Computed values

r2SCAN meta-GGA predicts that YTi2Sn (space group Cmcm, #63) has a resistivity times mean free path along worst axis of 52.9 ×10⁻¹⁶ Ω m² and a spin polarisation of current of 17 %. HSE06 + SOC predicts that free carriers (electrons) in calcite (CaCO3) has a Seebeck coefficient at 900 K (doping 1e+18 per cm³) of -802 μV/K, a Seebeck coefficient at 900 K (doping 1e+19 per cm³) of -603 μV/K, a Seebeck coefficient at 900 K (doping 1e+20 per cm³) of -406 μV/K and a Seebeck coefficient at 900 K (doping 1e+21 per cm³) of -217 μV/K. DFT (PBEsol) gives ordered NbGa1.5Al2.5Si (space group P321, #150) a bulk modulus of 119 GPa. r2SCAN+rVV10 predicts that C6H15AgF6N3P (space group P-1, #2) has an elastic constant (C11) of 31.9 GPa, an elastic constant (C12) of 12.8 GPa, an elastic constant (C13) of 17.7 GPa, an elastic constant (C22) of 24.2 GPa, an elastic constant (C23) of 14.3 GPa and an elastic constant (C33) of 34.6 GPa. r2SCAN meta-GGA gives Ni5GaSi (space group P4/mmm, #123) a reflectance (450 nm) of 53 %, a reflectance (550 nm) of 62 %, a reflectance (633 nm) of 68 % and a reflectance (650 nm) of 69 %. r2SCAN + SOC predicts that NiGePoO (space group P4/nmm) has an orbital moments (spins along c, Ni) of 0.006 μB and an orbital moments (spins along a, Ni) of 0.018 μB. r2SCAN+U+rVV10 predicts that KAg2CuCl6 (space group P1, #1) has a plasma frequency of 1.68 eV, a rms Fermi velocity of 2.96 ×10⁵ m/s, a resistivity times mean free path of 53.7 ×10⁻¹⁶ Ω m², a lowest plasma frequency of 0.29 eV, a highest plasma frequency of 2.40 eV and a resistivity times mean free path along best axis of 28.8 ×10⁻¹⁶ Ω m². MS-PBEl gives a (110) thin film of CaScZnGa (thickness ≈ 7 Å, La substituted for the outermost Ca) a density of states within about 0.2 eV of the Fermi level of 0.803 states/eV per atom. HSE06 hybrid DFT gives holes in DyCu4In (space group F-43m) a Seebeck coefficient at 600 K (doping 1e+18 per cm³) of 22 μV/K, a Seebeck coefficient at 600 K (doping 1e+19 per cm³) of 27 μV/K, a Seebeck coefficient at 600 K (doping 1e+20 per cm³) of 66 μV/K and a Seebeck coefficient at 600 K (doping 1e+21 per cm³) of 125 μV/K. r2SCAN+rVV10 predicts that ZnCr2Te4 (space group Fd-3m, #227) has a rms displacement along one axis at 298 K (Zn) of 0.105 Å, a rms displacement along one axis at 298 K (Cr) of 0.088 Å and a rms displacement along one axis at 298 K (Te) of 0.090 Å. r2SCAN meta-GGA predicts that SrMg2Ga2N4 (space group Cm, #8) has a highest phonon frequency of 742 cm-1, a highest longitudinal phonon frequency at gamma of 737 cm-1, a mean phonon frequency of 361 cm-1, a Debye temperature of the mean phonon frequency of 693 K, a widest phonon gap of 7 cm-1 and a zero point energy of 67.2 meV/atom. r2SCAN meta-GGA gives a Ti5Ge3 contact on CdSe(0001) an interface energy of -0.15 J/m². the RPA on the bulk modulus (on r2SCAN's orbitals) predicts that rock-salt LaO (space group Fm-3m, #225) has a bulk modulus by the RPA of 142 GPa. r2SCAN meta-GGA gives RaSi6N8 (space group Imm2) an energy of formation of -1.3 eV/atom. SevenNet-l3i5 (machine-learned potential) gives MnCuGa (space group P63/mmc, #194) (under biaxial strain of +2.4% in the (11-20) plane) a lowest optical phonon at the zone centre (negative if imaginary) of 48.72 cm⁻¹. r2SCAN meta-GGA predicts that CaPtIn5 (space group P4/mmm, #123) has a volume of 24 Å³/atom. r2SCAN meta-GGA predicts that Rb(O2)2 (space group Cmce) has a site moments (O) of 0.46 μB. r2SCAN meta-GGA predicts that S_As substitutional defect at the interface between Pt(001) and GaAs(001) (1.56×10¹⁴ atoms/cm²) (remark: the reference site may not be converged; an idealized interface; this method failed its lab check on Si and Ge) has a segregation energy (from the interior of GaAs) of -1.18 eV. revTPSS gives LaCoGe (space group P4/nmm, #129) an energy of formation of -0.7 eV/atom. r2SCAN meta-GGA gives Ta4Nb4Au (space group I4/mmm, #139) a quadrupole coupling size (Nb) of 51.6 MHz and a highest NQR line (Nb) of 8.54 MHz. r2SCAN with the coupling to phonons gives Ta2Nb4C5N (space group C2/m, #12) a Sommerfeld coefficient γ in r2SCAN of 16.61 mJ/(mol K²). HSE06 hybrid DFT predicts that CrV2O5 (space group Cc, #9) has a net moment of 0.0 μB/atom. r2SCAN-L gives WSnTe4 (space group Cm) a density of states within about 0.2 eV of the Fermi level of 0.572 states/eV per atom. r2SCAN+rVV10 gives K4Sr2SnP4 (space group Cc, #9) a mean Bader charge (K) of 0.74 e, a mean Bader charge (Sr) of 1.43 e, a mean Bader charge (Sn) of 0.80 e and a mean Bader charge (P) of -1.65 e. r2SCAN meta-GGA predicts that ordered Mg0.5Hg0.5Te (space group P3m1, #156) (at 3 GPa) has a lowest optical phonon at the zone centre (negative if imaginary) of 20.00 cm⁻¹, a mean lattice thermal conductivity at 300 K of 1.054 W/(m K), a lattice thermal conductivity across the c axis at 300 K of 1.240 W/(m K), a lattice thermal conductivity along the c axis at 300 K of 0.683 W/(m K) and a mean lattice thermal conductivity at 300 K with a single isotope of each element of 1.058 W/(m K). SevenNet-0 (machine-learned potential) predicts that ordered Sr0.75Ca0.25H2 (space group I4/mmm, #139) (remark: without LO-TO splitting) has a top optical phonon of 1001 cm-1. r2SCAN-L gives BaSr2SnN (space group P4/mmm) a density of states within about 0.2 eV of the Fermi level of 1.079 states/eV per atom. r2SCAN+U predicts that Tl2BaFe3F12 (space group C2/m, #12) has a net moment of 0.2 μB/atom. r2SCAN meta-GGA gives AmTa2O7 (space group C2/m, #12) a mean Bader charge (Am) of 2.43 e, a mean Bader charge (Ta) of 3.04 e and a mean Bader charge (O) of -1.22 e. r2SCAN+rVV10 with HSE06 band edges predicts that the Sb2Se3(100)/TiO2(112) (I41/amd) interface has a valence offset (film less substrate) of 2.74 eV and a conduction offset (film less substrate) of 0.490 eV. Experimentally, the interface of TiO2 with Sb2Se3 has a conduction band offset of 0.74 eV (Sb2Se3's edge is the higher, film, from valence band offset and separately derived band gaps, HAXPES Kraut method). r2SCAN+rVV10 predicts that ordered Sr2.5Ca0.5Bi2 (space group C2/m, #12) has a colour CIELAB (L*) of 68, a colour CIELAB (a*) of -1, a colour CIELAB (b*) of -2 and a colour CIELAB (C*) of 2. DFT-LDA predicts that L21 TiCu2Al (under biaxial strain of -1.2% in the (111) plane) has a density of states within about 0.2 eV of the Fermi level of 0.428 states/eV per atom and a mean Fermi velocity of 4.900 10⁵ m/s.